Within r²SCAN+rVV10 with HSE06 band edges, Fd-3m Si(111) on Ibam Ba2ZnAs2(110) is found to have a VBO (film − the substrate) of -0.10 eV and a CBO (film − the substrate) of -0.10 eV.

Within r²SCAN+rVV10 shifted to the HSE06 gap, YTl2P2S7 [C2/c] is found to have a refractive index at 589 nm at 49° to the c axis of 2.45, a n (E ∥ b, λ = 589 nm) of 2.55 and a refractive index at 589 nm for light polarized at 17° to a of 2.57.

Within r2SCAN, RhNbP [P-62m] is found to have a reflectance at 450 nm of 47 %, a reflectance at 550 nm of 47 %, a reflectance at 633 nm of 58 % and a reflectance at 650 nm of 57 %.

Ba2GeBi2 [C2/m] was studied in PET-OMat-S+D3(BJ) (machine-learned potential), where its enthalpy of formation equals -0.66 eV/atom.

Y4GeSiTe2 [P2/m] was studied in r²SCAN+rVV10, where its enthalpy of formation equals -1.37 eV/atom.

Ga2La2Si [Cmcm] was studied in r2SCAN, where its average Bader volume per La atom equals 24.7 Å^3, its average Bader volume per Ga atom equals 22.7 Å^3 and its average Bader volume per Si atom equals 28.4 Å^3.

Within HISS, the (001) surface of Rb2PdH2 [I4/mmm] (19.0 Å film) is found to have a calculated minimum vertical band gap of 2.249 eV.

NaPmSe2 [R-3m] was studied in r²SCAN+rVV10, where its electron effective mass in the ab plane equals 0.44 m_0 and its conduction-band effective mass along c equals 0.62 m_0.

Within r²SCAN with HSE06's shift, amorphous Si43N31H26 at 2.597 g/cm³ (remark: a learned potential made the glass; this method failed a lab check: refractive index) is found to have a refractive index at a wavelength of 633 nm of 2.687.

Holes in WO2(TeO3) [Cc] was studied in r²SCAN+SOC, where its Seebeck coefficient at 900 K and a carrier concentration of 1e+18 cm⁻³ equals 767 μV/K, its Seebeck coefficient at 900 K and a carrier concentration of 1e+19 cm⁻³ equals 569 μV/K, its Seebeck coefficient at 900 K and a carrier concentration of 1e+20 cm⁻³ equals 372 μV/K and its Seebeck coefficient at 900 K and a carrier concentration of 1e+21 cm⁻³ equals 186 μV/K.

Within r2SCAN, NiEuGe3 (100) [I4mm] (4.3 Å slab) (remark: doubtful) is found to have an electronic density of states near the Fermi level (within about 0.2 eV) of 0.968 states/eV per atom.

titanium monoarsenide [P6_3/mmc] was studied in r2SCAN, where its ∂Pa/∂T at constant strain at room temperature equals 3.6 MPa/K, its b-axis thermal pressure coefficient at room temperature equals 3.6 MPa/K and its thermal pressure coefficient along the c axis at room temperature equals 3.5 MPa/K.

Within WC, wurtzite gallium(III) nitride (shear strain of +4.5% between the [0001] and [1-100] directions) is found to have a calculated minimum vertical band gap of 1.753 eV. In the lab, unstrained GaN (P63mc) shows a band gap of 3.4 eV (bulk).

ZnSe (110) (F-43m) with a TaSi2 (10-10) (P6_422) overlayer was studied in r²SCAN+rVV10 (remark: this method failed a lab check: work of separation), where its ideal work of separation (W_sep) equals 1.33 J/m2.

Within PBEsol, Ga2Co4FeMn [R3m] ((11-20)-plane biaxial strain: +2.4%) is found to have a perpendicular strain ε⊥ along the (11-20) normal of -1.645 %.

melt-quenched amorphous Si–Zn–O (29.1 at.% Si, 6.4 at.% Zn and 64.5 at.% O) was studied in r²SCAN+rVV10 (remark: a learned potential made the glass; this method failed its lab check; its conductivities tend to be low), where its 100 K thermal conductivity by the Allen-Feldman (AF) method equals 0.439 W m-1 K-1, its 150 K thermal conductivity by the Allen-Feldman (AF) method equals 0.599 W m-1 K-1, its 200 K thermal conductivity by the Allen-Feldman (AF) method equals 0.709 W m-1 K-1, its 250 K thermal conductivity by the Allen-Feldman (AF) method equals 0.789 W m-1 K-1, its 400 K thermal conductivity by the Allen-Feldman (AF) method equals 0.932 W m-1 K-1 and its 500 K thermal conductivity by the Allen-Feldman (AF) method equals 0.984 W m-1 K-1.

In5PtLa [P4/mmm] was studied in r2SCAN, where its free-carrier plasma energy without interband screening equals 5.28 eV, its minimum unscreened ħω_p over polarizations equals 4.40 eV, its first (lowest) plasmon energy equals 11.95 eV, its localized surface plasmon resonance quality factor −ε1/ε2 at 633 nm equals 0.36, its solar absorptivity of the opaque material equals 36 % and its light transmittance τv of a 10 nm layer equals 21 %.

Within r²SCAN+rVV10, AgLaTe2 [P2_1/c] is found to have an energy offset between the first and second valence bands of 0.02 eV.

Within a dielectric-dependent hybrid+SOC, the β-(AlxGa1−x)2O3 (x = 0.25)/β-AlxIn1−xGaO3 (x = 0.75) heterojunction on a (010) β-Al0.5Ga1.5O3 substrate (remark: this method failed a lab check: barrier for holes) is found to have a VBO (first layer − the second layer) of 0.00410 eV.

Within r²SCAN+rVV10, BaSnO3 (100) (Pm-3m) with a Ta2Se (001) (P4/nmm) overlayer is found to have a d_min (film–substrate) of 3.02 Å and an interface dipole (ID) of -1.19 eV.

Hf3GaN2 [P6_3/mmc] was studied in r2SCAN, where its mass per unit volume equals 12.44 g/cc, its signed distance to the hull of all other phases (positive above) equals 52 meV/atom, its energy of cohesion equals 6.68 eV/atom and its total DOS at the Fermi energy equals 0.36 per eV per atom.

Within r2SCAN, BaPtCu2 [R3m] is found to have a N(EF) including spin-orbit coupling of 0.46 per eV per atom.

Within r2SCAN, Sr2AuSn [P21/m] is found to have a N(EF) including spin-orbit coupling of 0.55 per eV per atom.

Within r2SCAN, the (103) surface of TiIr3Al2 [P4/mmm] is found to have a work function Φ of 4.87 eV.